Simulation summary

Compound & Space group & Method & Result \\
\hline
Ga$_{3}$Cu$_{2}$ & #15 & r2SCAN & states at the Fermi level per eV per atom of its element (Cu 3d) 0.11; states at the Fermi level per eV per atom of its element (Ga 4s) 0.12; states at the Fermi level per eV per atom of its element (Ga 4p) 0.26 \\
PdBa$_{3}$P & #14 & r2SCAN+rVV10 & states at the Fermi level per eV per atom of its element (Ba 5d) 0.41; states at the Fermi level per eV per atom of its element (Pd 4d) 0.049; states at the Fermi level per eV per atom of its element (P 3p) 0.18 \\
BaAu6Si2 & P4/mmm & r2SCAN & states at the Fermi level per eV per atom of its element (Ba 5d) 0.38; states at the Fermi level per eV per atom of its element (Au 5d) 0.056; states at the Fermi level per eV per atom of its element (Si 3p) 0.28 \\
IrLa$_{3}$Se$_{2}$ & #70 & r2SCAN+rVV10 & states at the Fermi level per eV per atom of its element (La 5d) 0.80; states at the Fermi level per eV per atom of its element (La 4f) 0.072; states at the Fermi level per eV per atom of its element (Ir 5d) 0.089; states at the Fermi level per eV per atom of its element (Se 4p) 0.086 \\
TaNi2B4 & Immm & r2SCAN & states at the Fermi level per eV per atom of its element (Ta 5d) 0.33; states at the Fermi level per eV per atom of its element (Ni 3d) 0.73; states at the Fermi level per eV per atom of its element (B 2p) 0.18 \\
PdMg$_{6}$ & #63 & r2SCAN & states at the Fermi level per eV per atom of its element (Pd 4d) 0.085 \\
Ta4Nb3Au & Pmmm & r2SCAN & states at the Fermi level per eV per atom of its element (Ta 5d) 0.79; states at the Fermi level per eV per atom of its element (Nb 4d) 0.81; states at the Fermi level per eV per atom of its element (Au 5d) 0.20 \\
Al$_{4}$Pd$_{3}$ScLa$_{2}$ & #115 & r2SCAN & states at the Fermi level per eV per atom of its element (La 5d) 1.00; states at the Fermi level per eV per atom of its element (La 4f) 0.11; states at the Fermi level per eV per atom of its element (Sc 3d) 1.25; states at the Fermi level per eV per atom of its element (Pd 4d) 0.25; states at the Fermi level per eV per atom of its element (Al 3p) 0.72 \\
IrNb$_{2}$Ti$_{8}$ & #12 & r2SCAN & states at the Fermi level per eV per atom of its element (Ti 3d) 1.03; states at the Fermi level per eV per atom of its element (Nb 4d) 0.74; states at the Fermi level per eV per atom of its element (Ir 5d) 0.15 \\
Pd3Pt2Cu3 & Immm & r2SCAN & states at the Fermi level per eV per atom of its element (Pd 4d) 0.65; states at the Fermi level per eV per atom of its element (Pt 5d) 0.96; states at the Fermi level per eV per atom of its element (Cu 3d) 0.32 \\
Ni2P & Fm-3m & r2SCAN & states at the Fermi level per eV per atom of its element (Ni 3d) 0.81; states at the Fermi level per eV per atom of its element (P 3p) 0.47 \\
Ca2PdSn8 & P4/mmm & r2SCAN & states at the Fermi level per eV per atom of its element (Ca 3d) 0.25; states at the Fermi level per eV per atom of its element (Pd 4d) 0.23; states at the Fermi level per eV per atom of its element (Sn 5s) 0.082; states at the Fermi level per eV per atom of its element (Sn 5p) 0.32 \\